Simulation summary

Compound  Symmetry  Method  Wavelength of the reflectance dip [nm]  Reflectance at the dip minimum [%]
CaCo2Ga  P63/mmc  DFT (r2SCAN)  490  46